Calculated properties

Formula  Symmetry  Case  Method  Result
triclinic C10H28Co2N2O18  P-1, #2  -  r²SCAN+U+rVV10  second-order elastic constant C11 73.3 GPa; second-order elastic constant C12 17.5 GPa; second-order elastic constant C13 25.2 GPa; second-order elastic constant C22 36.4 GPa; second-order elastic constant C23 23.7 GPa; second-order elastic constant C33 49.5 GPa
monoclinic CsAuCdTe2  C2/m, #12  I dopant on a Te site, sublattice concentration 1/12  DFT (PBEsol)  computed energy gap between occupied and unoccupied states 0.000 eV